{"compound": "trigonal SrRhRuO6", "space_group": "P312", "system": "at 600 K", "method": "DFT (r2SCAN)", "median group velocity of heat-carrying phonons along the direction of highest thermal conductivity [km/s]": 2.1, "median heat-carrier lifetime in the most thermally conductive direction [ps]": 2.7}
{"compound": "orthorhombic Sc4BCl6", "space_group": "Pbam", "system": "at 600 K", "method": "DFT (r2SCAN)", "median group velocity of heat-carrying phonons along the direction of highest thermal conductivity [km/s]": 2.3, "median heat-carrier lifetime in the most thermally conductive direction [ps]": 3.6}
{"compound": "orthorhombic Sr2YGaS5", "space_group": "Cmc2_1", "system": "at 300 K", "method": "DFT (r2SCAN)", "median group velocity of heat-carrying phonons along the direction of highest thermal conductivity [km/s]": 1.8, "median heat-carrier lifetime in the most thermally conductive direction [ps]": 6.3}
{"compound": "monoclinic SrBOF3", "space_group": "P2_1/c", "system": "at 600 K", "method": "DFT (r2SCAN)", "median heat-carrier speed in the least thermally conductive direction [km/s]": 1.8, "median phonon lifetime (heat-carrying modes, minimum-κ direction) [ps]": 1.1}
{"compound": "monoclinic AlPSe", "space_group": "C2/m", "system": "at 600 K", "method": "r2SCAN+rVV10", "median group velocity of heat-carrying phonons along the direction of highest thermal conductivity [km/s]": 2.5, "median heat-carrier lifetime in the most thermally conductive direction [ps]": 5.9}
{"compound": "tetragonal AuInSe2", "space_group": "P4_2/m", "system": "at 300 K", "method": "r2SCAN+rVV10", "median heat-carrier speed in the least thermally conductive direction [km/s]": 0.77, "median phonon lifetime (heat-carrying modes, minimum-κ direction) [ps]": 7.9}
{"compound": "tetragonal Ba2Ca2SbAsO", "space_group": "I4mm", "system": "at 600 K", "method": "r2SCAN+rVV10", "median heat-carrier speed in the least thermally conductive direction [km/s]": 2.0, "median phonon lifetime (heat-carrying modes, minimum-κ direction) [ps]": 16}
{"compound": "rhombohedral ZnSnAsP", "space_group": "R3m", "system": "at 300 K", "method": "DFT (r2SCAN)", "median group velocity of heat-carrying phonons along the direction of highest thermal conductivity [km/s]": 1.9, "median heat-carrier lifetime in the most thermally conductive direction [ps]": 120}
{"compound": "monoclinic Ag2NiRhF8", "space_group": "P2/m", "system": "at 300 K", "method": "r2SCAN+U", "median group velocity of heat-carrying phonons along the direction of highest thermal conductivity [km/s]": 1.8, "median heat-carrier lifetime in the most thermally conductive direction [ps]": 1.3}
{"compound": "rhombohedral K2Mg(CO3)2", "space_group": "R-3m", "system": "at 300 K", "method": "DFT (r2SCAN)", "median speed of heat-carrying phonons [km/s]": 3.0}
{"compound": "monoclinic ZrTeSe4", "space_group": "P2/m", "system": "at 300 K", "method": "r2SCAN+rVV10", "median heat-carrier speed in the least thermally conductive direction [km/s]": 1.3, "median phonon lifetime (heat-carrying modes, minimum-κ direction) [ps]": 51}
{"compound": "graphite (C)", "space_group": "P6_3/mmc", "system": "at 600 K", "method": "r2SCAN+rVV10", "median group velocity of heat-carrying phonons along the direction of highest thermal conductivity [km/s]": 8.6, "median heat-carrier lifetime in the most thermally conductive direction [ps]": 3.6}
{"compound": "ZrTiS6", "space_group": "Pm", "system": "at 300 K", "method": "r2SCAN+rVV10", "median heat-carrier speed in the least thermally conductive direction [km/s]": 2.1, "median phonon lifetime (heat-carrying modes, minimum-κ direction) [ps]": 58}
{"compound": "zeta-V2O5", "system": "at 300 K", "method": "DFT (r2SCAN)", "median group velocity of heat-carrying phonons along the direction of highest thermal conductivity [km/s]": 2.7, "median heat-carrier lifetime in the most thermally conductive direction [ps]": 4.1}
{"compound": "orthorhombic SrGa2Se2S2", "space_group": "Cccm", "system": "at 300 K", "method": "r2SCAN+rVV10", "median group velocity of heat-carrying phonons along the direction of highest thermal conductivity [km/s]": 1.6, "median heat-carrier lifetime in the most thermally conductive direction [ps]": 11}
{"compound": "CrPTeS3", "space_group": "C2/m", "system": "at 300 K", "method": "r2SCAN+rVV10", "median heat-carrier speed in the least thermally conductive direction [km/s]": 1.2, "median phonon lifetime (heat-carrying modes, minimum-κ direction) [ps]": 43}
{"compound": "In3Se4", "space_group": "R-3m", "system": "at 300 K", "method": "r2SCAN+rVV10", "median heat-carrier speed in the least thermally conductive direction [km/s]": 1.4, "median phonon lifetime (heat-carrying modes, minimum-κ direction) [ps]": 59}
{"compound": "rhombohedral Lu2(CN2)3", "space_group": "R-3c", "system": "at 300 K", "method": "DFT (r2SCAN)", "median speed of heat-carrying phonons [km/s]": 2.0}
{"compound": "monoclinic InIrSe3", "space_group": "C2/m", "system": "at 300 K", "method": "DFT (r2SCAN)", "median heat-carrier speed in the least thermally conductive direction [km/s]": 1.1, "median phonon lifetime (heat-carrying modes, minimum-κ direction) [ps]": 59}
{"compound": "monoclinic BaBi2O4", "space_group": "C2/m", "system": "at 300 K", "method": "r2SCAN+rVV10", "median group velocity of heat-carrying phonons along the direction of highest thermal conductivity [km/s]": 1.7, "median heat-carrier lifetime in the most thermally conductive direction [ps]": 5.7}
{"compound": "orthorhombic Cs2NaScP2", "space_group": "Ibam", "system": "at 300 K", "method": "r2SCAN+rVV10", "median group velocity of heat-carrying phonons along the direction of highest thermal conductivity [km/s]": 1.6, "median heat-carrier lifetime in the most thermally conductive direction [ps]": 6.3}
{"compound": "hexagonal Li2TaNbO4", "space_group": "P-6m2", "system": "at 600 K", "method": "DFT (r2SCAN)", "median group velocity of heat-carrying phonons along the direction of highest thermal conductivity [km/s]": 3.3, "median heat-carrier lifetime in the most thermally conductive direction [ps]": 2.2}
{"compound": "InS", "space_group": "Pnnm", "system": "at 300 K", "method": "DFT (r2SCAN)", "median group velocity of heat-carrying phonons along the direction of highest thermal conductivity [km/s]": 1.5, "median heat-carrier lifetime in the most thermally conductive direction [ps]": 33}
{"compound": "orthorhombic SrMnO2I", "space_group": "Cmcm", "system": "at 600 K", "method": "r2SCAN+U", "median heat-carrier speed in the least thermally conductive direction [km/s]": 1.5, "median phonon lifetime (heat-carrying modes, minimum-κ direction) [ps]": 5.2}
{"compound": "monoclinic HfSnSe4", "space_group": "C2/m", "system": "at 300 K", "method": "r2SCAN+rVV10", "median group velocity of heat-carrying phonons along the direction of highest thermal conductivity [km/s]": 1.9, "median heat-carrier lifetime in the most thermally conductive direction [ps]": 14}
{"compound": "sillimanite (Al2SiO5)", "system": "at 300 K", "method": "DFT (r2SCAN)", "median heat-carrier speed in the least thermally conductive direction [km/s]": 3.0, "median phonon lifetime (heat-carrying modes, minimum-κ direction) [ps]": 14}
{"compound": "RbHoO2", "space_group": "R-3m", "system": "at 300 K", "method": "DFT (r2SCAN)", "median group velocity of heat-carrying phonons along the direction of highest thermal conductivity [km/s]": 1.9, "median heat-carrier lifetime in the most thermally conductive direction [ps]": 8.7}
{"compound": "orthorhombic RbBi3S5", "space_group": "Pnma", "system": "at 300 K", "method": "r2SCAN+rVV10", "median heat-carrier speed in the least thermally conductive direction [km/s]": 0.87, "median phonon lifetime (heat-carrying modes, minimum-κ direction) [ps]": 18}
{"compound": "hexagonal Gd2OSeF2", "space_group": "P6_3/m", "system": "at 300 K", "method": "DFT (r2SCAN)", "median group velocity of heat-carrying phonons along the direction of highest thermal conductivity [km/s]": 1.6, "median heat-carrier lifetime in the most thermally conductive direction [ps]": 8.4}
{"compound": "monoclinic MgSO4·H2O", "space_group": "C2/c", "system": "at 300 K", "method": "DFT (r2SCAN)", "median speed of heat-carrying phonons [km/s]": 3.1}
{"compound": "orthorhombic Ga5As3Se3", "space_group": "Pmm2", "system": "at 600 K", "method": "r2SCAN+rVV10", "median group velocity of heat-carrying phonons along the direction of highest thermal conductivity [km/s]": 1.7, "median heat-carrier lifetime in the most thermally conductive direction [ps]": 13}
{"compound": "trigonal PtP2O6F2", "space_group": "P-3", "system": "at 300 K", "method": "r2SCAN+rVV10", "median group velocity of heat-carrying phonons along the direction of highest thermal conductivity [km/s]": 2.6, "median heat-carrier lifetime in the most thermally conductive direction [ps]": 18}